DFT results

Crystal; Symmetry; expt.; Method; Result
CaN2Nb; P4/nmm; -; r²SCAN; "density 4.50 g/cm³; cohesive energy 5.67 eV/atom; states at Fermi level 0.64 per eV per atom"
vanadium(III) sulfate; P1; -; r²SCAN+rVV10; "density 2.82 g/cm³; cohesive energy 4.90 eV/atom"
As4Ba2Mn3; Cmmm; -; r²SCAN; "density 5.54 g/cm³; energy above competing phases 13 meV/atom; cohesive energy 3.78 eV/atom"
Be17Nb2; R-3m; density 3.276 g/cm³ (X-ray density); r²SCAN; "density 3.35 g/cm³; energy above competing phases -35 meV/atom; cohesive energy 4.29 eV/atom; states at Fermi level 0.20 per eV per atom"
CaReO3; Pnma; -; r²SCAN; "density 7.79 g/cm³; cohesive energy 5.94 eV/atom"
O3RbTeTl; P21/c; -; r²SCAN+rVV10; "density 6.22 g/cm³; cohesive energy 3.71 eV/atom"
CuPdRbSe5; P21/m; -; r²SCAN; "density 5.21 g/cm³; energy above competing phases -15 meV/atom; cohesive energy 3.18 eV/atom"
AlLa2Mn; Fm-3m; -; r²SCAN; "density 5.33 g/cm³; cohesive energy 3.80 eV/atom; states at Fermi level 0.599 per eV per atom"
NbSe2Sn; P-6m2; -; r²SCAN; "density 6.46 g/cm³; energy above competing phases 24 meV/atom; cohesive energy 4.44 eV/atom; states at Fermi level 0.31 per eV per atom"
CeIn2Rh4Sm; R-3m; -; PBE; "density 10.11 g/cm³; energy above competing phases -1 meV/atom; states at Fermi level 1.28 per eV per atom"
Be7Co2Si2; P3m1; -; r²SCAN; "density 4.11 g/cm³; energy above competing phases 19 meV/atom; cohesive energy 4.30 eV/atom; states at Fermi level 0.07 per eV per atom"
LiO4Os; C2/m; -; r²SCAN+rVV10; "density 6.85 g/cm³; energy above competing phases 53 meV/atom; cohesive energy 4.95 eV/atom"
AlHTiZr2; P4/mmm; -; r²SCAN; "density 5.39 g/cm³; energy above competing phases 38 meV/atom; cohesive energy 4.79 eV/atom; states at Fermi level 0.76 per eV per atom"
(CH4N2)(C2N2S4); P1; -; r²SCAN+D4; "density 1.60 g/cm³; energy above competing phases 286 meV/atom"
CaMg4P4Zn; P3m1; -; r²SCAN; "density 2.75 g/cm³; energy above competing phases 16 meV/atom; cohesive energy 3.29 eV/atom"
face-centered cubic hafnium; -; Hf (hcp, P63/mmc): density 13.3 g/cm³ (298 K); PBEsol; "density 13.73 g/cm³; mean distance to the nearest neighbour 3.126 Å; lattice constant a 4.420 Å; mean distance from the Hf site to its 12 nearest neighbours 3.126 Å"
Be2AlF7; R-3m; -; r²SCAN; "density 2.15 g/cm³; cohesive energy 5.37 eV/atom"
Ga2Ni2TiV; P63/mmc; -; PBE; "density 7.33 g/cm³; energy above competing phases 48 meV/atom; cohesive energy 4.63 eV/atom; states at Fermi level 0.71 per eV per atom"
PPdSr; P21/c; -; r²SCAN; "density 5.35 g/cm³; cohesive energy 4.14 eV/atom"
SrGeSeS; P21; -; r²SCAN+rVV10; "density 4.43 g/cm³; energy above competing phases 40 meV/atom; cohesive energy 4.30 eV/atom"
CdPdCl6; R-3; -; r²SCAN+rVV10; "density 4.00 g/cm³; energy above competing phases 22 meV/atom; cohesive energy 2.56 eV/atom"
SbSe2Tl; P1; -; r²SCAN+rVV10; "density 6.69 g/cm³; energy above competing phases 37 meV/atom; cohesive energy 2.99 eV/atom"
Ba2Bi3Li; P21/m; -; r²SCAN+rVV10; "density 6.78 g/cm³; cohesive energy 3.13 eV/atom; states at Fermi level 0.453 per eV per atom"
Sm2LuO4I; Cmcm; -; PBE; "density 7.39 g/cm³; energy above competing phases 41 meV/atom"